Simulation summary

Compound  Space group  Method  Result
Ca2AgZn  No. 38  DFT-r2SCAN  Ca 3d PDOS at E_F (states/eV/Ca atom) 0.59; Ag 4d PDOS at E_F (states/eV/Ag atom) 0.027; Zn 3d PDOS at E_F (states/eV/Zn atom) 0.005
La3NiPt2ZnSn2  No. 38  DFT-r2SCAN  Sn 5p PDOS at E_F (states/eV/Sn atom) 0.59
CaSn2  No. 65  DFT-r2SCAN  Ca 3d PDOS at E_F (states/eV/Ca atom) 0.25; Sn 5s PDOS at E_F (states/eV/Sn atom) 0.064; Sn 5p PDOS at E_F (states/eV/Sn atom) 0.34
Ti5TaAl4  No. 123  DFT-r2SCAN  Ti 3d PDOS at E_F (states/eV/Ti atom) 0.83; Ta 5d PDOS at E_F (states/eV/Ta atom) 0.86; Al 3p PDOS at E_F (states/eV/Al atom) 0.17
Zr8Cu3Ag  No. 123  DFT-r2SCAN  Zr 4d PDOS at E_F (states/eV/Zr atom) 0.58; Cu 3d PDOS at E_F (states/eV/Cu atom) 0.089; Ag 4d PDOS at E_F (states/eV/Ag atom) 0.029
CuMn2O4  I41/amd  r2SCAN+U  Cu 3d PDOS at E_F (states/eV/Cu atom) 0.71; Mn 3d PDOS at E_F (states/eV/Mn atom) 0.25; O 2p PDOS at E_F (states/eV/O atom) 0.22
Sr2Pt3AuSb4  No. 115  DFT-r2SCAN  Sr 4d PDOS at E_F (states/eV/Sr atom) 0.24; Pt 5d PDOS at E_F (states/eV/Pt atom) 0.26; Au 5d PDOS at E_F (states/eV/Au atom) 0.10; Sb 5s PDOS at E_F (states/eV/Sb atom) 0.053; Sb 5p PDOS at E_F (states/eV/Sb atom) 0.38
Fe2Rh5Ir  I4/mmm  DFT-r2SCAN  Fe 3d PDOS at E_F (states/eV/Fe atom) 0.56; Rh 4d PDOS at E_F (states/eV/Rh atom) 0.82; Ir 5d PDOS at E_F (states/eV/Ir atom) 0.93
NbV5W6  No. 71  DFT-r2SCAN  Nb 4d PDOS at E_F (states/eV/Nb atom) 0.44; V 3d PDOS at E_F (states/eV/V atom) 0.82; W 5d PDOS at E_F (states/eV/W atom) 0.59
YH3  Fm-3m  DFT-r2SCAN  Y 4d PDOS at E_F (states/eV/Y atom) 0.25; H 1s PDOS at E_F (states/eV/H atom) 0.006
Sr2HoReO6  Fm-3m  DFT-r2SCAN  Sr 4d PDOS at E_F (states/eV/Sr atom) 0.072; Ho 5d PDOS at E_F (states/eV/Ho atom) 0.042; Re 5d PDOS at E_F (states/eV/Re atom) 1.94; O 2p PDOS at E_F (states/eV/O atom) 0.19
YPd6Zn6  No. 71  DFT-r2SCAN  Y 4d PDOS at E_F (states/eV/Y atom) 0.79; Pd 4d PDOS at E_F (states/eV/Pd atom) 0.21; Zn 3d PDOS at E_F (states/eV/Zn atom) 0.012
KNb4O6  No. 123  DFT-r2SCAN  Nb 4d PDOS at E_F (states/eV/Nb atom) 0.59; O 2p PDOS at E_F (states/eV/O atom) 0.055
MgRh3B  No. 221  DFT-r2SCAN  Rh 4d PDOS at E_F (states/eV/Rh atom) 0.89; B 2p PDOS at E_F (states/eV/B atom) 0.11
Y2GeSe  No. 166  r2SCAN+rVV10  Y 4d PDOS at E_F (states/eV/Y atom) 0.15; Ge 4s PDOS at E_F (states/eV/Ge atom) 0.00; Ge 4p PDOS at E_F (states/eV/Ge atom) 0.17; Se 4p PDOS at E_F (states/eV/Se atom) 0.041
La2Au3  No. 139  DFT-r2SCAN  La 5d PDOS at E_F (states/eV/La atom) 0.83; La 4f PDOS at E_F (states/eV/La atom) 0.10; Au 5d PDOS at E_F (states/eV/Au atom) 0.061
SmOsSi3  No. 107  DFT-r2SCAN  Sm 5d PDOS at E_F (states/eV/Sm atom) 0.28; Os 5d PDOS at E_F (states/eV/Os atom) 0.49; Si 3p PDOS at E_F (states/eV/Si atom) 0.20
Bi3SbAs4  No. 221  r2SCAN+rVV10  Bi 6s PDOS at E_F (states/eV/Bi atom) 0.017; Bi 6p PDOS at E_F (states/eV/Bi atom) 0.067; Sb 5s PDOS at E_F (states/eV/Sb atom) 0.024; Sb 5p PDOS at E_F (states/eV/Sb atom) 0.22; As 4s PDOS at E_F (states/eV/As atom) 0.010; As 4p PDOS at E_F (states/eV/As atom) 0.096
Y5IrCu4  No. 123  DFT-r2SCAN  Y 4d PDOS at E_F (states/eV/Y atom) 0.72; Ir 5d PDOS at E_F (states/eV/Ir atom) 0.82; Cu 3d PDOS at E_F (states/eV/Cu atom) 0.10
TaPd2Te3  P21/m  r2SCAN+rVV10  Pd 4d PDOS at E_F (states/eV/Pd atom) 0.28; Ta 5d PDOS at E_F (states/eV/Ta atom) 0.38; Te 5s PDOS at E_F (states/eV/Te atom) 0.007; Te 5p PDOS at E_F (states/eV/Te atom) 0.36
Sr2PtGa3  P-6m2  DFT-r2SCAN  Sr 4d PDOS at E_F (states/eV/Sr atom) 0.57; Pt 5d PDOS at E_F (states/eV/Pt atom) 0.31; Ga 4s PDOS at E_F (states/eV/Ga atom) 0.024; Ga 4p PDOS at E_F (states/eV/Ga atom) 0.58
HfAgZn  No. 187  DFT-r2SCAN  Hf 5d PDOS at E_F (states/eV/Hf atom) 1.01; Ag 4d PDOS at E_F (states/eV/Ag atom) 0.071; Zn 3d PDOS at E_F (states/eV/Zn atom) 0.014
ZrRhCuSn  F-43m  DFT-r2SCAN  Zr 4d PDOS at E_F (states/eV/Zr atom) 0.36; Rh 4d PDOS at E_F (states/eV/Rh atom) 0.21; Cu 3d PDOS at E_F (states/eV/Cu atom) 0.077; Sn 5s PDOS at E_F (states/eV/Sn atom) 0.004; Sn 5p PDOS at E_F (states/eV/Sn atom) 0.092
CoPd3Ge4  No. 6  DFT-r2SCAN  Pd 4d PDOS at E_F (states/eV/Pd atom) 0.16; Co 3d PDOS at E_F (states/eV/Co atom) 0.65; Ge 4s PDOS at E_F (states/eV/Ge atom) 0.053; Ge 4p PDOS at E_F (states/eV/Ge atom) 0.20